Y2ScNiZn2 (space group P2/m) by PBEsol+DMFT → computed Eg 0.00 eV
cubic Sr2Si (space group Fm-3m), (001) in-plane biaxial strain of -0.8% by HSE → computed Eg 0.72 eV
(11-20) Ba3Au surface (space group R-3m), 9.2 Å thick film by r²SCAN+D4+SOC → computed Eg 0.00 eV
FeGeTe3 (space group P21/m) by r²SCAN+rVV10 → computed Eg 0.00 eV
Si3As4 (space group Fd-3m) by GGA-PBEsol → computed Eg 0.00 eV
Sr2ScPuO6 (space group P21/c) by HSE → computed Eg 2.84 eV
CsErW2O8 (space group C2/c) by DD-r²SCANH (remark: 4f levels left out) → computed Eg 5.82 eV
ordered BaTe0.25Se0.5S0.25 (space group Imma) by HSE → computed Eg 2.57 eV
FrMnHP3O10 (space group C2) by HSE → computed Eg 2.86 eV
Sc2SiTe (space group R-3m), +2% biaxial strain in the (10-10) plane by GGA-PBEsol → computed Eg 0.00 eV
In2Al2NP3 (space group Amm2), -1.5% biaxial strain in the (001) plane by r²SCAN → computed Eg 0.00 eV
CsBr2F (space group P4/mmm) by HSE06+D3 → computed Eg 3.25 eV
Ba5Cd2As4O2 (space group C2/m) by HSE → computed Eg 0.77 eV
YAl7N8 (space group Cm) by HSE → computed Eg 4.56 eV
Li3Cd2PtO6 (space group C2/m) by r²SCAN → computed Eg 0.00 eV
VHBrCl6 (space group P1) by HSE → computed Eg 2.30 eV